Calculations on a neutral missing nitrogen atom (VN) in Zr₃₆Cd₁₈N₁₉ [Amm2] with r²SCAN yield a change in total supercell magnetisation on introducing a vacancy of 0.00 μB.

Calculations on a neutral missing oxygen atom (VO) in Si₅O(AsO₄)₆ [P-31c] with r²SCAN yield a change in total supercell magnetisation on introducing a vacancy of 0.00 μB.

Calculations on a neutral missing tellurium atom (VTe) in Pb₃SnTe₄ [R-3m] with r2SCAN+rVV10 yield a change in total supercell magnetisation on introducing a vacancy of 0.00 μB.

Calculations on a neutral missing oxygen atom (VO) in K₂NaRuO₅ [P3₁] with r²SCAN yield a change in total supercell magnetisation on introducing a vacancy of 0.08 μB.

With r2SCAN+rVV10, we obtain for a neutral Se vacancy in Pt2Se3 [R-3m] a change in total supercell magnetisation on introducing a vacancy of 0.00 μB.